Computed values

## La₂AgZn₃Ga₄ (space group P4̄m2, No. 115)
DFT-r2SCAN results
mean Bader charge (La): 1.49 e
mean Bader charge (Ag): -0.61 e
mean Bader charge (Zn): -0.30 e
mean Bader charge (Ga): -0.37 e

## BiGaTe₂ (space group R3̄m, No. 166)
r²SCAN+rVV10 results
energy above hull: 111 meV/atom
cohesive energy: 2.86 eV/atom
density: 7.32 g/cm³
formation energy with spin-orbit coupling: -0.182 eV/atom

## CsNaHgF₆ (space group P312, No. 149)
DFT-HSE06 results
remark: doubtful: the cells may differ in a second way, such as a distortion that only some of them made, so their differences needn't come from the stated change
computed band gap: 0.00 eV

## Mg₂AlBiO₆ (space group R3, No. 146)
DFT-PBEsol results
computed smallest direct gap: 1.653 eV

## MgCu2Ga (space group P63/mmc)
DFT-r2SCAN results
wavelength (dip in reflectance): 420 nm
reflectance (dip in reflectance): 46 %

## Co₄PtNi (space group P6/mmm, No. 191), P = 9 GPa
DFT-r2SCAN results
lowest optical phonon at the zone centre (negative if imaginary): -60.78 cm⁻¹

## chalcopyrite-type BeSiP₂, P-site C, in the growth environment that most promotes this defect
r²SCAN with HSE06 band edges results
formation energy with Fermi level in mid gap: 1.60 eV

## Ti2InC (space group P63/mmc), electrons
HSE06+SOC results
Seebeck coefficient at 600 K (doping 1e+18 per cm³): 12 μV/K
Seebeck coefficient at 600 K (doping 1e+19 per cm³): 12 μV/K
Seebeck coefficient at 600 K (doping 1e+20 per cm³): 12 μV/K
Seebeck coefficient at 600 K (doping 1e+21 per cm³): 11 μV/K

## La₂Mg₆Zn₃ (space group P6̄2m, No. 189)
DFT-r2SCAN results
energy of formation: -0.14 eV per atom

## CmCd3P3 (space group P63/mmc)
DFT-r2SCAN results
net moment: 0.00 μB per formula unit

## Ni2CoS4 (space group Imma)
DFT-r2SCAN results
plasma frequency: 3.01 eV
rms Fermi velocity: 3.34 ×10⁵ m/s
resistivity times mean free path: 19.3 ×10⁻¹⁶ Ω m²
lowest plasma frequency: 2.95 eV
highest plasma frequency: 3.05 eV
resistivity times mean free path along best axis: 18.2 ×10⁻¹⁶ Ω m²

## CeLu3Ru3 (space group R3m)
DFT-r2SCAN results
nearest neighbours (Ce–Ru): 2.54 Å
nearest neighbours (Lu–Ru): 2.78 Å

## Hf₄V₅ (space group I4/mmm, No. 139)
PET-OMat-S (machine-learned potential) results
energy of formation: 0.15 eV per atom

## NaPuWMoO₈ (space group I4̄, No. 82)
r²SCAN+U results
net moment: 0.42 μB per atom

## ZnInRhO₄ (space group Imma, No. 74)
DFT-r2SCAN results
rms displacement at 298 K (Rh, a): 0.052 Å
rms displacement at 298 K (Rh, b): 0.058 Å
rms displacement at 298 K (Rh, c): 0.055 Å
rms displacement at 298 K (O, a): 0.070 Å
rms displacement at 298 K (O, b): 0.074 Å
rms displacement at 298 K (O, c): 0.073 Å

## InScMo₂O₈ (space group P3̄m1, No. 164)
DFT-r2SCAN results
lowest optical phonon at the zone centre (negative if imaginary): 26.23 cm⁻¹
mean electronic relative permittivity: 3.624
long-wavelength refractive index (mean over directions): 1.904

## Zr₃Pd₄Cu₂ (space group C2/m, No. 12)
DFT-r2SCAN results
remark: metallic, and in good metals electrons carry most of the heat
bulk over shear modulus: 3.03
longitudinal sound speed: 4.89 km/s
transverse sound speed: 2.34 km/s
mean sound speed: 2.63 km/s
Debye temperature: 308 K
minimum lattice thermal conductivity: 0.82 W/(m K)

## Co₈Ni₃ (space group C2/m, No. 12)
DFT-r2SCAN results
states at the Fermi level: 0.75 per eV per atom

## La₂Pd₄In₃ (space group Cmce, No. 64)
DFT-r2SCAN results
mean Bader basin volume (La): 22.5 Å³
mean Bader basin volume (Pd): 22.0 Å³
mean Bader basin volume (In): 20.7 Å³

## C₁₀H₁₀N₄NiS₄ (space group C2/c, No. 15)
r²SCAN+rVV10 results
field gradient Vzz (Ni): -13.5 ×10²¹ V/m²
field gradient's asymmetry (Ni): 0.09
quadrupole coupling size (Ni): 52.8 MHz
highest NQR line (Ni): 26.4 MHz

## Ag₂HgSiS₄ (space group Pmn2₁, No. 31)
r²SCAN+SOC results
remark: The undoped crystal's own electrons and holes change the coefficient by 10 μV/K or more up to 10¹⁸ per cm³ at 900 K, and the second set's often at heavier doping and lower temperature too. Those values hang on the gap, and on giving electrons and holes the same relaxation time. r2SCAN usually makes a gap too narrow. HSE06 gives these bands a gap of 1.65 eV
undoped Seebeck coefficient with scattering by density of states (600 K): -791 μV/K
undoped Seebeck coefficient with scattering by density of states (900 K): -532 μV/K

## C₈H₁₂Br₂O₄ (space group P2₁/c, No. 14), O-site F, 4e (0.45, 0.14, 0.26), μi from equilibrium with the host's decomposition phases
r²SCAN+rVV10 with HSE06 band edges results
formation energy with Fermi level in mid gap: 1.64 eV

## Sc6IrTe2 (space group P-62m)
DFT-r2SCAN results
plasma frequency: 1.86 eV
rms Fermi velocity: 1.81 ×10⁵ m/s
resistivity times mean free path: 28.7 ×10⁻¹⁶ Ω m²
lowest plasma frequency: 1.36 eV
highest plasma frequency: 2.58 eV
resistivity times mean free path along best axis: 15.5 ×10⁻¹⁶ Ω m²

## V3PtC2 (space group P63/mmc)
DFT-r2SCAN results
energy of formation: -0.61 eV per atom

## BaMgF₄ (space group Cmc2₁, No. 36), Mg-site Zn, 1 out of 4
vdW-DF-C09 results
remark: doubtful: it includes the strain energy of another functional's geometry
substitution energy: 3.72 eV

## YIn₅AlN₇ (space group R3m, No. 160), (0001) biaxial strain, ε = +2%
MGGAC results
computed smallest direct gap: 1.358 eV

## Sr₂SnO₄ (space group P4₂/ncm, No. 138)
DFT-r2SCAN results
onset of strong absorption (10 per μm): 4.754 eV
reflectance at 589 nm: 10.23 %
refractive index at 589 nm: 1.941
extinction coefficient at 589 nm: 0.000
refractive index at 193 nm: 2.447
extinction coefficient at 193 nm: 0.574

## cubic Sc₂O₃, Al-vacancy pair (Al_Sc–V_O)
DFT-r2SCAN results
remark: at or just beyond a band edge in HSE06
transition level above valence band (-1/-2): 4.86 eV

## Ca₂AgIn (space group Pmma, No. 51)
DFT-r2SCAN results
field gradient Vzz (Ag): -1.33 ×10²¹ V/m²
field gradient's asymmetry (Ag): 0.74
field gradient Vzz (In): -1.43 ×10²¹ V/m²
field gradient's asymmetry (In): 0.43
quadrupole coupling size (In): 26.8 MHz
highest NQR line (In): 4.39 MHz

## MgVB4 (space group P6/mmm)
r²SCAN+SOC results
orbital moments (spins along [120], V): -0.015 μB

## SrMgAg2In2 (space group P-3m1)
DFT-r2SCAN results
bulk modulus: 49 GPa

## MnCuAu₂ (space group Fm3̄m, No. 225)
DFT-r2SCAN results
net moment: 0.00 μB per atom